Calculated properties

r2SCAN predicts that Ba4Sr4SiGe3 (P-43m, cubic) has a ΔE_mix vs. F-43m BaSrSi and F-43m BaSrGe of -0.013 meV/atom.